Calculated properties

Crystal	Symmetry	Case	Functional	Lattice thermal conductivity [W/(m K)]	Isotopically pure lattice thermal conductivity [W/(m K)]	Lattice thermal conductivity in 100 nm grains [W/(m K)]	Lattice thermal diffusivity [mm²/s]	Isochoric heat capacity [MJ/(m³ K)]	Heat capacity weighted anharmonic linewidth percent of frequency
orthorhombic HoCrO3 (holmium orthochromite)	Pnma	600 K	r2SCAN+U	4.4	4.4	3.1	1.2	3.55	3.2